Computed values

Calculations on RuNbO4 in Cmmm with PBEsol yield a net moment per formula unit of 0.26 μB.